| Crystal | Symmetry | Functional | Formation energy [eV per atom] |
|---|---|---|---|
| SrNb2O6 | Pbcn | DFT-HSE06 | -2.96 |
| Pd2O2F3 | C2/c | DFT-r2SCAN | -1.05 |
| ZrCoGe | Pnma | r²SCAN+rVV10 | -0.71 |
| Ba5HfN4F2 | Amm2 | DFT-r2SCAN | -1.80 |
| TiNbMoSi5 | P4/mmm | DFT-r2SCAN | 0.05 |
| CaHfCu2 | P4/mmm | DFT-HSE06 | -0.02 |
| Ba24Th7TiS56 | Amm2 | r²SCAN+rVV10 | -2.00 |
| LaYNb4Ru6 | I4/mmm | SOGGA | -0.20 |
| L21 Pd2ZrIn | - | BEEF-vdW, with its ensemble's spread | -0.67 |
| Pd8AgGe2 | Immm | DFT-r2SCAN | -0.30 |
| Bi2CuAgO4 | P-6m2 | DFT-r2SCAN | -0.86 |
| C9H8N4 | P2_1 | r²SCAN+rVV10 | 0.05 |
| CsLiCoBr4 | P2_1/m | r²SCAN+U+rVV10 | -1.36 |
| KUSe3 | Pnma | r²SCAN+rVV10 | -1.40 |
| Sc2AsTe2 | R-3m | rev-vdW-DF2 | -1.13 |
| ScOBr | C2/m | vdW-DF2 | -3.11 |